DFT results

- barium manganese arsenide in I4/mmm: MACE-MPA-0 (machine-learned potential) (remark: not the ground state) volume of the unit cell 204.7 Å³, number of formula units Z 2, volume per atom 20.47 Å³
- Sr<sub>3</sub>Hf<sub>2</sub>O<sub>7</sub> in Cmc2<sub>1</sub>: DFT-r2SCAN volume of the unit cell 699.4 Å³, number of atoms in the cell 48
- Ba<sub>2</sub>Ta<sub>2</sub>O<sub>7</sub> in Cmcm: r2SCAN+rVV10 volume of the unit cell (Z = 4) 639.8 Å³
- VPt7Si5Ge3 in Pm: DFT-PBEsol volume of the unit cell 243.7 Å³, number of atoms in the cell 16